Simulation summary

Compound  Symmetry  Functional  Result
t-HfO2  -  r2SCAN+SOC  unit cell volume (Z = 2) 66.52 Å³
GeTe  R-3m  rVV10  unit cell volume (hexagonal axes) 360.9 Å³; number of atoms in the cell 12
BiSb2As  R3m  r2SCAN+rVV10  cell volume (hexagonal axes) 369.6 Å³; number of atoms in the cell 12
PtTiS2Se2  P2/m  optB88-vdW  unit-cell volume (6 atoms) 128.2 Å³; volume per atom 21.36 Å³
fcc La  Fm-3m  CHGNet 0.3.0 (machine-learned potential)  unit cell volume 150.9 Å³; number of atoms in the cell 4
SnCsFBr2  P2_1/m  HSE06  cell volume V (10 atoms) 331.5 Å³
MnCd3O4  Cmmm  r2SCAN+U  cell volume (16 atoms) 200.8 Å³
TaNF  C2  r2SCAN  conventional cell volume 483.8 Å³; number of atoms in the cell 36
SrHOCl  P6_3mc  SCAN+rVV10  unit cell volume (Z = 2) 145.4 Å³; volume per atom 18.18 Å³
RhFeF8  C2/m  r2SCAN+U  unit cell volume (Z = 2) 257.2 Å³
SnAu2Sb  Pmmn  r2SCAN  unit cell volume 187.0 Å³; number of formula units Z 2; volume per atom 23.38 Å³
C40 TaSi2  P6_422  r2SCAN  cell volume V (9 atoms) 129.7 Å³; volume per atom 14.41 Å³
Ce3KS6  P2_1/m  r2SCAN+rVV10  cell volume V 520.4 Å³; number of formula units Z 2
TlMn2OsO8  Cmmm  r2SCAN+U  conventional cell volume 266.6 Å³; number of formula units Z 2
MgKBr3  R-3  r2SCAN+rVV10  conventional cell volume (hexagonal axes, Z = 6) 931.5 Å³
PdCaO3  P6_3mc  HSE06  unit cell volume 136.8 Å³; number of atoms in the cell 10; volume per atom 13.68 Å³
Ni2PdIrTa4Si8  Cm  r2SCAN  unit cell volume (32 atoms) 463.8 Å³; volume per atom 14.49 Å³
MoAsP  C2/m  WC  conventional cell volume 190.7 Å³; number of atoms in the cell 12
ordered InP0.4As0.6  R3m  MACE-MPA-0+D3(BJ) (machine-learned potential)  unit-cell volume (hexagonal axes) 826.8 Å³; number of atoms in the cell 30
Ni4TiSc  F-43m  PBEsol  unit cell volume (Z = 4) 303.1 Å³; volume per atom 12.63 Å³
AlRh2NiC  P4/mmm  PBEsol  conventional cell volume 59.58 Å³; number of formula units Z 1; volume per atom 11.92 Å³
TiNi  P2_1/m  PET-OMAD-S (machine-learned potential)  volume of the conventional unit cell 53.17 Å³; number of formula units Z 2
Ni2TiSc3  P4/mmm  MACE-MPA-0 (machine-learned potential)  cell volume V (6 atoms) 103.6 Å³
ordered Rb0.5Li0.5Cl  P4/nmm  PBEsol  unit cell volume 202.6 Å³; number of atoms in the cell 8; volume per atom 25.32 Å³